Computed values

| Crystal | Space group | Theory | Resistivity times mean free path along worst axis [×10⁻¹⁶ Ω m²] |
|---|---|---|---|
| TiV$_{3}$Ga$_{2}$C$_{2}$ | P3m1, trigonal | r²SCAN | 33.0 |